DFT results

Compound & Theory & γ$_{SFE}$ (pure host metal) [mJ/m²] & Excess volume per solute atom [Å3] \\
\hline
Cu(Te) solid solution & r2SCAN & 51.1 & 13.4 \\